[DFT (r2SCAN)] YSiF (P4/nmm): width of the hyperbolic range of photon energy = 0.42 eV, chroma C* = 10, lightness L* = 78, redness a* = 3, yellowness b* = 9, least plasma energy over polarisations = 0.95 eV